RhAgP2O8 [C2/m] (+1% biaxial strain in the (001) plane) was studied in r2SCAN meta-GGA, where its spin polarisation near the Fermi level equals -21.86 %, its largest atomic spin magnetic moment equals 0.439 μB, its E_strained − E_unstrained equals 1.112 meV/atom and its mean biaxial stress (tension positive) equals 1.799 GPa. Within DFT (PBEsol), BaCuF6 [R-3m] is found to have a spin polarisation near the Fermi level of 98.85 %.